Computed values

At the r2SCAN+rVV10 level, Ag3K3As2 [R-3m] shows a conventional cell volume (hexagonal axes, 24 atoms) of 644.9 Å³. At the PET-OMAD-S (machine-learned potential) level, WZr4N4 [I4/m] shows a volume of the conventional unit cell (18 atoms) of 223.4 Å³ and a volume per atom of 12.41 Å³. At the DFT-PBE level, UThS3 [Pnma] shows a volume of the conventional unit cell (Z = 4) of 449.8 Å³. According to MACE-MPA-0 (machine-learned potential), Ba2YPdO6 [Fm-3m] has a volume of the conventional unit cell of 607.2 Å³ and a number of formula units Z of 4. At the DFT-PBEsol level, TlScTe2 [R-3m] shows a unit cell volume (hexagonal axes) of 360.4 Å³, a number of atoms in the cell of 12 and a volume per atom of 30.04 Å³. At the DFT-r2SCAN level, ThCu2Rb2S4 [C2/m] shows a unit cell volume of 439.7 Å³ and a number of formula units Z of 2. According to PET-MAD-S 1.6 (machine-learned potential), SnSi2 [Cm] has a unit cell volume of 589.9 Å³ and a number of atoms in the cell of 24. At the r2SCAN+U level, AlSc2FeO6 [Pmn21] shows a conventional cell volume (Z = 2) of 214.8 Å³ and a volume per atom of 10.74 Å³. According to N12, AgRaPoF [P4/nmm] has a volume of the unit cell (8 atoms) of 215.7 Å³ and a volume per atom of 26.96 Å³. At the DFT-PBEsol level, ZnS [P63/mmc] shows a unit cell volume (Z = 6) of 273.0 Å³ and a volume per atom of 22.75 Å³. According to MACE-MPA-0 (machine-learned potential), Ca6CAs2Te [P4/mmm] has a volume of the conventional unit cell (10 atoms) of 315.7 Å³. According to DFT-r2SCAN, Zr6N2O [P-31m] has a conventional cell volume of 146.7 Å³ and a number of atoms in the cell of 9. At the DFT-r2SCAN level, Pt2TiCaGe [I-4m2] shows a volume of the conventional unit cell of 189.8 Å³ and a number of atoms in the cell of 10. According to MACE-MPA-0 (machine-learned potential), TiGe3N4O2 [P1] has a volume of the unit cell of 147.1 Å³, a number of atoms in the cell of 10 and a volume per atom of 14.71 Å³. According to r2SCAN+D3(BJ), TiSn3S3Se5 [Pm] has a unit cell volume of 292.2 Å³ and a number of formula units Z of 1. At the DFT-PBEsol level, ScTa2VRu4 [P4/mmm] shows a cell volume V (8 atoms) of 119.5 Å³. According to DFT-PBEsol, Zr2ReH6 [I4/mmm] has a cell volume V of 145.3 Å³, a number of atoms in the cell of 18 and a volume per atom of 8.070 Å³. According to DFT-PBE, ZnCd3SeS3 [Pmm2] has a unit cell volume of 202.6 Å³ and a number of formula units Z of 1. According to r2SCAN+rVV10, Ag2Rb3Cl7 [I4/mmm] has a cell volume (Z = 2) of 662.4 Å³ and a volume per atom of 27.60 Å³. At the DFT-r2SCAN level, As2Te3 [R-3c] shows a cell volume V (hexagonal axes) of 914.2 Å³ and a number of formula units Z of 6. According to DFT-PBEsol, MnFe4Pt3Co4 [Pmmm] (remark: doubtful: it relaxed to a cell whose proportions differ from the given one's by over 8%) has a unit cell volume of 146.6 Å³, a number of formula units Z of 1 and a volume per atom of 12.21 Å³. At the r2SCAN+rVV10 level, CaSr3O4 [Pm-3m] shows a cell volume of 129.8 Å³, a number of formula units Z of 1 and a volume per atom of 16.23 Å³. At the MACE-MPA-0+D3(BJ) (machine-learned potential) level, NbNaO3 [C2/c] shows a volume of the unit cell (Z = 8) of 561.0 Å³. According to DFT-r2SCAN, WY2O6 [P2/c] has a conventional cell volume of 447.8 Å³ and a number of atoms in the cell of 36.